Computed values

[RPBE+D3] GaP: unit cell volume (8 atoms) = 168.5 Å³
[BEEF-vdW] InScB2P4 (I-42m): unit cell volume (16 atoms) = 277.9 Å³
[PBE] BaCuRuAs2 (I-4m2): unit cell volume (Z = 2) = 215.9 Å³
[PET-OMat-S (machine-learned potential)] wurtzite-derived MgGeN2: unit cell volume = 193.4 Å³, number of atoms in the cell = 16
[r2SCAN] VOs3B4 (P-6m2): unit cell volume = 81.68 Å³, number of formula units Z = 1
[PBE] Pb2MgMoO6 (I4/m): unit cell volume (20 atoms) = 258.2 Å³
[MACE-MPA-0 (machine-learned potential)] SrBaHf2O6 (P4/mmm): unit cell volume = 145.2 Å³, number of formula units Z = 1
[PBE] ordered Sc0.75In0.25N (I4/mmm): unit cell volume = 189.5 Å³, number of atoms in the cell = 16
[PET-OMat-S (machine-learned potential)] BeO (P42/mnm): unit cell volume = 58.66 Å³, number of atoms in the cell = 8
[PET-OMat-S (machine-learned potential)] Ta3HfW2 (P4/mmm): unit cell volume = 108.5 Å³, number of formula units Z = 1
[MACE-MPA-0 (machine-learned potential)] Au5CuSn6 (C2/m): unit cell volume = 555.2 Å³, number of atoms in the cell = 24
[PBEsol] L12 ScAl3: unit cell volume = 67.48 Å³, number of formula units Z = 1
[LDA] SrCu2SiTe4 (I222): unit cell volume = 422.6 Å³, number of formula units Z = 2, volume per atom = 26.41 Å³
[r2SCAN] Hf4Ir2Pd2Sn2SbAs (C2): unit cell volume = 492.2 Å³, number of formula units Z = 2, volume per atom = 20.51 Å³
[r2SCAN] SmFe4Al8 (I4/mmm): unit cell volume (26 atoms) = 384.0 Å³
[r2SCAN+rVV10] RbSn3As3 (Pnma): unit cell volume (Z = 4) = 838.6 Å³